DFT results

[MS-B86bl] Ge₄SOTe₂ in Fmm2, orthorhombic (remark: doubtful: it includes the strain energy of another functional's geometry): energy of formation = -0.2 eV per atom
[r2SCAN+rVV10] UY₂Rb₃Te₆ in C2/m, monoclinic: energy of formation = -1.5 eV per atom
[r2SCAN+rVV10] ZrSiTe₄ in Cmc2₁, orthorhombic: energy of formation = -0.6 eV per atom
[r2SCAN+rVV10] SnZnTl₂Te₄ in I4̄2m, tetragonal: energy of formation = -0.4 eV per atom